gallium tantalate (GaTaO4) [Pna21]; r2SCAN; vib. entropy (50 K) 6.0 J/(mol K); vib. entropy (100 K) 24.6 J/(mol K); vib. entropy (200 K) 68.4 J/(mol K); vib. entropy (298 K) 108.0 J/(mol K); vib. entropy (600 K) 195.6 J/(mol K); vib. entropy (1000 K) 268.2 J/(mol K)
KAg3Mn(CN)6 [P312]; r2SCAN; vib. entropy (50 K) 88 J/(mol K); vib. entropy (100 K) 196 J/(mol K); vib. entropy (200 K) 372 J/(mol K); vib. entropy (298 K) 500 J/(mol K); vib. entropy (600 K) 748 J/(mol K); vib. entropy (1000 K) 944 J/(mol K)
HoBi2O4I [P4/mmm]; r2SCAN; vib. entropy (50 K) 32.0 J/(mol K); vib. entropy (100 K) 85.6 J/(mol K); vib. entropy (200 K) 172.0 J/(mol K); vib. entropy (298 K) 236.0 J/(mol K); vib. entropy (600 K) 364.8 J/(mol K); vib. entropy (1000 K) 464.0 J/(mol K)
Cs2PoI6 [Fm-3m]; r²SCAN+rVV10; vib. entropy (50 K) 170.1 J/(mol K); vib. entropy (100 K) 301.5 J/(mol K); vib. entropy (200 K) 450.0 J/(mol K); vib. entropy (298 K) 538.2 J/(mol K); vib. entropy (600 K) 694.8 J/(mol K); vib. entropy (1000 K) 809.1 J/(mol K)
ordered AgTe0.5SeS0.5 [Cc]; r²SCAN+rVV10; vib. entropy (50 K) 29.1 J/(mol K); vib. entropy (100 K) 62.1 J/(mol K); vib. entropy (200 K) 106.5 J/(mol K); vib. entropy (298 K) 134.7 J/(mol K); vib. entropy (600 K) 186.0 J/(mol K); vib. entropy (1000 K) 223.8 J/(mol K)
indium gallium fluoride InGa2F9 [P321]; r2SCAN; vib. entropy (50 K) 19 J/(mol K); vib. entropy (100 K) 72 J/(mol K); vib. entropy (200 K) 182 J/(mol K); vib. entropy (298 K) 274 J/(mol K); vib. entropy (600 K) 461 J/(mol K); vib. entropy (1000 K) 608 J/(mol K)
BeCdGe2P4 [I-4]; r2SCAN; vib. entropy (50 K) 17.6 J/(mol K); vib. entropy (100 K) 56.0 J/(mol K); vib. entropy (200 K) 133.6 J/(mol K); vib. entropy (298 K) 196.8 J/(mol K); vib. entropy (600 K) 324.0 J/(mol K); vib. entropy (1000 K) 423.2 J/(mol K)
barium indium oxide Ba4In6O13 [Iba2]; r2SCAN; vib. entropy (50 K) 60 J/(mol K); vib. entropy (100 K) 193 J/(mol K); vib. entropy (200 K) 435 J/(mol K); vib. entropy (298 K) 616 J/(mol K); vib. entropy (600 K) 980 J/(mol K); vib. entropy (1000 K) 1265 J/(mol K)
lithium neodymium titanium oxide LiNdTi2O6 [Pmc21]; r2SCAN; vib. entropy (50 K) 7 J/(mol K); vib. entropy (100 K) 34 J/(mol K); vib. entropy (200 K) 108 J/(mol K); vib. entropy (298 K) 177 J/(mol K); vib. entropy (600 K) 326 J/(mol K); vib. entropy (1000 K) 448 J/(mol K)
In3O2F5 [Pnma]; r2SCAN; vib. entropy (50 K) 14 J/(mol K); vib. entropy (100 K) 56 J/(mol K); vib. entropy (200 K) 150 J/(mol K); vib. entropy (298 K) 226 J/(mol K); vib. entropy (600 K) 384 J/(mol K); vib. entropy (1000 K) 507 J/(mol K)
manganese iron fluoride MnFeF5 [C2/c]; r²SCAN+U; vib. entropy (50 K) 17.5 J/(mol K); vib. entropy (100 K) 56.0 J/(mol K); vib. entropy (200 K) 128.1 J/(mol K); vib. entropy (298 K) 184.1 J/(mol K); vib. entropy (600 K) 295.4 J/(mol K); vib. entropy (1000 K) 382.2 J/(mol K)
Cd2GeP4 [Pnma]; r2SCAN; vib. entropy (50 K) 28.0 J/(mol K); vib. entropy (100 K) 74.9 J/(mol K); vib. entropy (200 K) 154.7 J/(mol K); vib. entropy (298 K) 213.5 J/(mol K); vib. entropy (600 K) 327.6 J/(mol K); vib. entropy (1000 K) 415.1 J/(mol K)
magnesium carbonate (MgCO3) [P321]; r2SCAN; vib. entropy (50 K) 1.5 J/(mol K); vib. entropy (100 K) 11.5 J/(mol K); vib. entropy (200 K) 40.5 J/(mol K); vib. entropy (298 K) 66.5 J/(mol K); vib. entropy (600 K) 128.5 J/(mol K); vib. entropy (1000 K) 184.5 J/(mol K) [observed: MgCO3 (magnesite, R-3c): standard entropy = 65.7 J/(mol K) (298.15 K)]
silver cadmium indium sulfide AgCdInS3 [Cm]; r²SCAN+rVV10; vib. entropy (50 K) 46.2 J/(mol K); vib. entropy (100 K) 96.6 J/(mol K); vib. entropy (200 K) 172.8 J/(mol K); vib. entropy (298 K) 226.2 J/(mol K); vib. entropy (600 K) 326.4 J/(mol K); vib. entropy (1000 K) 402.0 J/(mol K)
barium aluminum phosphide Ba3Al2P4 [Pnma]; r²SCAN+rVV10; vib. entropy (50 K) 38.7 J/(mol K); vib. entropy (100 K) 105.3 J/(mol K); vib. entropy (200 K) 216.0 J/(mol K); vib. entropy (298 K) 293.4 J/(mol K); vib. entropy (600 K) 442.8 J/(mol K); vib. entropy (1000 K) 556.2 J/(mol K)
nickel platinum silicide NiPt3Si4 [P21/m]; r2SCAN; vib. entropy (50 K) 22.4 J/(mol K); vib. entropy (100 K) 73.6 J/(mol K); vib. entropy (200 K) 165.6 J/(mol K); vib. entropy (298 K) 233.6 J/(mol K); vib. entropy (600 K) 365.6 J/(mol K); vib. entropy (1000 K) 465.6 J/(mol K)
NiMnSe2 [P-3m1]; r2SCAN; vib. entropy (50 K) 13.6 J/(mol K); vib. entropy (100 K) 49.2 J/(mol K); vib. entropy (200 K) 106.0 J/(mol K); vib. entropy (298 K) 143.6 J/(mol K); vib. entropy (600 K) 211.6 J/(mol K); vib. entropy (1000 K) 262.4 J/(mol K)
silver manganese sulfide Ag2Mn3S6 [C2/m]; r2SCAN; vib. entropy (50 K) 50 J/(mol K); vib. entropy (100 K) 129 J/(mol K); vib. entropy (200 K) 266 J/(mol K); vib. entropy (298 K) 364 J/(mol K); vib. entropy (600 K) 548 J/(mol K); vib. entropy (1000 K) 686 J/(mol K)
lanthanum gold silicide LaAu2Si2 [I4/mmm]; r2SCAN; vib. entropy (50 K) 33.5 J/(mol K); vib. entropy (100 K) 80.5 J/(mol K); vib. entropy (200 K) 148.0 J/(mol K); vib. entropy (298 K) 193.5 J/(mol K); vib. entropy (600 K) 277.5 J/(mol K); vib. entropy (1000 K) 340.5 J/(mol K)
Cs3OCl [Pnma]; r²SCAN+rVV10; vib. entropy (50 K) 57.0 J/(mol K); vib. entropy (100 K) 119.0 J/(mol K); vib. entropy (200 K) 196.0 J/(mol K); vib. entropy (298 K) 244.0 J/(mol K); vib. entropy (600 K) 330.0 J/(mol K); vib. entropy (1000 K) 393.0 J/(mol K)
magnesium manganese gallium oxide MgMn2GaO6 [P1]; r²SCAN+U; vib. entropy (50 K) 4 J/(mol K); vib. entropy (100 K) 24 J/(mol K); vib. entropy (200 K) 89 J/(mol K); vib. entropy (298 K) 153 J/(mol K); vib. entropy (600 K) 301 J/(mol K); vib. entropy (1000 K) 421 J/(mol K)
MgGaAlTeSe3 [P1]; r²SCAN+rVV10; vib. entropy (50 K) 34.3 J/(mol K); vib. entropy (100 K) 90.3 J/(mol K); vib. entropy (200 K) 179.2 J/(mol K); vib. entropy (298 K) 241.5 J/(mol K); vib. entropy (600 K) 358.4 J/(mol K); vib. entropy (1000 K) 446.6 J/(mol K)
barium gold scandium oxide Ba2AuScO6 [Fm-3m]; r2SCAN; vib. entropy (50 K) 16 J/(mol K); vib. entropy (100 K) 62 J/(mol K); vib. entropy (200 K) 157 J/(mol K); vib. entropy (298 K) 232 J/(mol K); vib. entropy (600 K) 387 J/(mol K); vib. entropy (1000 K) 510 J/(mol K)
europium copper arsenide EuCuAs [P63/mmc]; r2SCAN; vib. entropy (50 K) 15.6 J/(mol K); vib. entropy (100 K) 46.5 J/(mol K); vib. entropy (200 K) 90.6 J/(mol K); vib. entropy (298 K) 118.8 J/(mol K); vib. entropy (600 K) 170.1 J/(mol K); vib. entropy (1000 K) 208.2 J/(mol K)
sulphur dioxide (SO2) [Aea2]; r²SCAN+rVV10; vib. entropy (50 K) 15.9 J/(mol K); vib. entropy (100 K) 39.9 J/(mol K); vib. entropy (200 K) 71.7 J/(mol K); vib. entropy (298 K) 93.0 J/(mol K); vib. entropy (600 K) 135.0 J/(mol K); vib. entropy (1000 K) 169.8 J/(mol K)
cesium sodium selenide CsNaSe [P4/nmm]; r²SCAN+rVV10; vib. entropy (50 K) 27.0 J/(mol K); vib. entropy (100 K) 62.1 J/(mol K); vib. entropy (200 K) 108.0 J/(mol K); vib. entropy (298 K) 136.5 J/(mol K); vib. entropy (600 K) 188.1 J/(mol K); vib. entropy (1000 K) 226.2 J/(mol K)
Ba3Sc2TeO9 [P63mc]; r2SCAN; vib. entropy (50 K) 34 J/(mol K); vib. entropy (100 K) 110 J/(mol K); vib. entropy (200 K) 249 J/(mol K); vib. entropy (298 K) 358 J/(mol K); vib. entropy (600 K) 590 J/(mol K); vib. entropy (1000 K) 774 J/(mol K)
potassium yttrium copper selenide K2Y4Cu4Se9 [C2/m]; r2SCAN; vib. entropy (50 K) 95 J/(mol K); vib. entropy (100 K) 285 J/(mol K); vib. entropy (200 K) 564 J/(mol K); vib. entropy (298 K) 743 J/(mol K); vib. entropy (600 K) 1068 J/(mol K); vib. entropy (1000 K) 1307 J/(mol K)
lanthanum vanadate (LaVO4) [P4/nbm]; r2SCAN; vib. entropy (50 K) 7.8 J/(mol K); vib. entropy (100 K) 31.8 J/(mol K); vib. entropy (200 K) 81.6 J/(mol K); vib. entropy (298 K) 122.4 J/(mol K); vib. entropy (600 K) 211.2 J/(mol K); vib. entropy (1000 K) 283.8 J/(mol K)
calcium lanthanum iron oxide CaLa2FeO6 [P-1]; r²SCAN+U; vib. entropy (50 K) 19 J/(mol K); vib. entropy (100 K) 61 J/(mol K); vib. entropy (200 K) 148 J/(mol K); vib. entropy (298 K) 221 J/(mol K); vib. entropy (600 K) 375 J/(mol K); vib. entropy (1000 K) 498 J/(mol K)
La3CuSiSe7 [P63]; r²SCAN+rVV10; vib. entropy (50 K) 58 J/(mol K); vib. entropy (100 K) 170 J/(mol K); vib. entropy (200 K) 337 J/(mol K); vib. entropy (298 K) 446 J/(mol K); vib. entropy (600 K) 649 J/(mol K); vib. entropy (1000 K) 800 J/(mol K)
ordered Ge0.5Si0.5O2 [I-4]; r2SCAN; vib. entropy (50 K) 4.2 J/(mol K); vib. entropy (100 K) 13.2 J/(mol K); vib. entropy (200 K) 32.1 J/(mol K); vib. entropy (298 K) 48.9 J/(mol K); vib. entropy (600 K) 88.8 J/(mol K); vib. entropy (1000 K) 123.3 J/(mol K)